Simulation summary

According to rev-vdW-DF2, Hg$_3$S$_2$O$_7$ in P1, #1 has a unit cell volume (Z = 1) of 218.0 Å³ and a volume per atom of 18.17 Å³. At the r2SCAN+rVV10 level, TlThSe2Cl in P21/m shows a unit cell volume of 330.5 Å³ and a number of formula units Z of 2. At the HSE06 level, ZnBeGeS$_4$ in I$\bar{4}$, #82 shows a unit cell volume (Z = 2) of 272.6 Å³. At the SevenNet-0 (machine-learned potential) level, ilmenite ZnSnO$_3$ shows a unit cell volume (hexagonal axes) of 357.5 Å³, a number of formula units Z of 6 and a volume per atom of 11.92 Å³. At the PET-MAD-S 1.6 (machine-learned potential) level, Ca$_3$In$_2$O$_6$ in I4/mmm, #139 shows a unit cell volume of 318.9 Å³ and a number of formula units Z of 2. At the LDA level, Ga$_3$PAs$_2$ in P6$_3$mc, #186 shows a unit cell volume of 254.9 Å³ and a number of formula units Z of 2. According to HSE06, ZnGa$_2$GeN$_4$ in I$\bar{4}$2m, #121 has a unit cell volume (Z = 2) of 181.6 Å³. According to vdW-DF3-opt2, SiCl4 in I-43m has a unit cell volume of 317.0 Å³ and a number of formula units Z of 2. According to PBEsol, Zr5NbC5 in C2/m has a unit cell volume (Z = 2) of 296.3 Å³ and a volume per atom of 13.47 Å³. At the r²SCAN level, Mg$_3$AlN$_3$ in P2/m, #10 shows a unit cell volume of 164.8 Å³ and a number of formula units Z of 2. According to r2SCAN+SOC, Y3PtAg2 in P4/mmm has a unit cell volume (6 atoms) of 137.0 Å³ and a volume per atom of 22.84 Å³. According to r2SCAN+U, Mn$_{16}$TiSi$_{15}$O$_{48}$ in P1, #1 has a unit cell volume (Z = 1) of 923.2 Å³ and a volume per atom of 11.54 Å³.